Simulation summary

PdFr2H4 [I4/mmm] was studied in PBEsol, where its bulk modulus K equals 13 GPa.
SnSbP [Cm] was studied in r2SCAN+rVV10, where its average interband contribution to Im(ε) in the 800–2500 nm range equals 35.
Within r2SCAN+rVV10, TaRb2Cl6 [I4/mmm] is found to have an atomization energy per atom with SOC of 3.91 eV per atom.
Within PBEsol, Al2La2Se [R-3m] is found to have a cell volume per atom of 25.8 Å^3/atom.
Within G0W0 from r2SCAN, plus r2SCAN's shift by spin-orbit coupling, RbPSe6 [Pca2_1] (on the r2SCAN+rVV10 structure) is found to have a theoretical minimum direct band gap of 2.93 eV.
Holes in chalcopyrite BeSnAs2 [I-42d] was studied in HSE06 + spin-orbit coupling, where its Seebeck coefficient at 600 K and a carrier concentration of 1e+18 cm⁻³ equals 523 uV/K, its Seebeck coefficient at 600 K and a carrier concentration of 1e+19 cm⁻³ equals 332 uV/K, its Seebeck coefficient at 600 K and a carrier concentration of 1e+20 cm⁻³ equals 167 uV/K and its Seebeck coefficient at 600 K and a carrier concentration of 1e+21 cm⁻³ equals 66 uV/K.
Sr2MnP3O11 [P2_1/c] was studied in r2SCAN+U, where its modulus of rigidity (G) equals 42 GPa and its modulus of elasticity in tension equals 104 GPa.
Pd9Cr2Mg [P4/mmm] was studied in r2SCAN + spin-orbit coupling, where its magnetic anisotropy energy density equals -0.34 MJ/m³ and its E_MAE equals -0.19 meV per magnetic atom.